We ran HSE06 on ZnPt₄S₅ (space group I4̄m2, #119) and found that its calculated smallest direct gap is 2.05 eV. We ran r²SCAN on LaCu₄In (space group F4̄3m, #216) and found that its lattice parameter along the a axis is 7.362 Å, its calculated density is 8.454 g/cm³, its nearest-neighbor distance averaged over all atoms is 2.730 Å, its shortest La–X distance (X in the first shell) is 3.056 Å and its maximum first-shell bond length around lanthanum is 3.188 Å. We ran HSE06 on CsUF6 (space group R-3) and found that its calculated band gap is 4.39 eV. We ran r²SCAN on Tm₆Ni₂Ga (space group Immm, #71) and found that its DOS at the Fermi level is 0.74 per eV per atom. When a NbCr₂/InAlP₂ (110) Schottky contact is calculated with r²SCAN, the areal energy density of the interface is 0.33 J/m^2. We ran r²SCAN on LaCuOSe (space group P4/nmm, #129) and found that its r2SCAN work of adhesion to Ag(001) is 0.65 J/m^2, its interfacial energy with Ag(001) (r2SCAN) is 0.95 J/m^2 and its wetting ratio with the silver (001) surface calculated using the r²SCAN meta-GGA is 0.33. We ran r²SCAN on Ba₃Ag₃Al₈ (space group Immm, #71) (remark: metallic, and in good metals electrons carry most of the heat) and found that its Pugh ratio (K/G) is 1.54, its longitudinal wave velocity is 4.46 km/s, its shear-wave speed c_s is 2.63 km/s, its Debye velocity is 2.91 km/s, its Debye temperature (Θ_D) is 298 K and its κ_L,min is 0.64 W/m-K. When filled skutterudite SrRu₄P₁₂ is calculated with HSE06, the calculated band gap is 0.00 eV. We ran r2SCAN+rVV10 on BaAu₂SnBi (space group I4̄m2, #119) and found that its K_0 is 67 GPa. We ran r²SCAN on Li2SO4 (space group Cmcm) and found that its Pugh ratio (K/G) is 1.82, its longitudinal wave velocity is 6.35 km/s, its shear-wave speed c_s is 3.57 km/s, its Debye velocity is 3.98 km/s, its Debye temperature (Θ_D) is 555 K and its κ_L,min is 1.7 W/m-K. When Rb₂Hg₂CrBr₄ (space group I4/mmm, #139) is calculated with HSE06, the calculated band gap is 1.89 eV. When kesterite Li₂CuPS₄ is calculated with r²SCAN, the hole conductivity effective mass (directional harmonic mean) is 1.382 m0. We ran r²SCAN on SrCa₂LaAg₄ (space group R3̄m, #166) and found that its average QTAIM atomic volume of Sr is 20.4 Å3, its average QTAIM atomic volume of Ca is 15.7 Å3, its average QTAIM atomic volume of La is 24.9 Å3 and its average QTAIM atomic volume of Ag is 34.5 Å3. We ran r²SCAN on BaMgGa₂Sn₂ (space group P3̄m1, #164) and found that its K_0 is 40 GPa. When LuCuW₂O₈ (space group P2/c, #13) is calculated with r²SCAN, the V_zz at the Lu nucleus is 13.1 ×10²¹ V/m², the η_Q(Lu) is 0.75, the Lu quadrupolar coupling constant C_Q (absolute value) is 1103 MHz, the highest ν_NQR(Lu) is 222 MHz, the V_zz at the Cu nucleus is 1.96 ×10²¹ V/m² and the η_Q(Cu) is 0.71. We ran r²SCAN on Ba₅In₂ (space group Ibam, #72) and found that its resistivity–mean free path product along the worst axis is 297 ×10⁻¹⁶ Ω m² and its transport spin polarisation is 93 %. When hole transport in Pr₂O₂Se (space group P3̄m1, #164) is calculated with HSE06, the maximum S²σ/τ at 300 K is 13 ×10¹⁰ W/(m K² s), the maximum S²σ/τ at 600 K is 30 ×10¹⁰ W/(m K² s) and the maximum S²σ/τ at 900 K is 43 ×10¹⁰ W/(m K² s). We ran r²SCAN on Hf₃Pd₂PtAl₃ (space group P6̄, #174) and found that its V_zz at the Al nucleus is 1.07 ×10²¹ V/m², its η_Q(Al) is 0.67, its Al quadrupolar coupling constant C_Q (absolute value) is 3.81 MHz and its highest ν_NQR(Al) is 1.06 MHz. We ran HSE06 with spin–orbit coupling on electrons in MgZn3F8 (space group Cm) and found that its 300 K Seebeck coefficient when doped to 1e+18 carriers per cubic centimeter is -410 μV/K, its 300 K Seebeck coefficient when doped to 1e+19 carriers per cubic centimeter is -219 μV/K and its 300 K Seebeck coefficient when doped to 1e+20 carriers per cubic centimeter is -71 μV/K. We ran r²SCAN on MnCuAu₂ (space group Pmmn, #59) and found that its μ_Mn is 4.17 μB and its μ_Au is 0.06 μB. We ran r²SCAN on In 3d core-level photoemission in CsCl-type RhIn (space group Pm3̄m, #221) (reference: indium, in space group 139) and found that its BE relative to E_F is 444.05 eV, its core-level shift (CLS) is 0.15 eV, its initial-state contribution to the core-level shift is -0.07 eV and its core-level shift due to final-state effects is 0.22 eV. When SeO₂ (100) [P4₂/mbc] covered by Pt (111) [Fm3̄m] is calculated with r2SCAN+rVV10, the minimum interfacial distance is 2.10 Å and the interface dipole barrier is 0.586 eV. We ran r2SCAN with HSE06 band edges on O_P in CuAu-ordered Ga₂AsP (space group P4̄m2, #115) (in the growth that favours it most) (remark: further charges may be stable) and found that its formation energy with the Fermi level at midgap is 2.44 eV. We ran MACE-MPA-0 (machine-learned potential) on TiMoGe (space group I4/mmm) and found that its formation enthalpy is -0.46 eV atom⁻¹.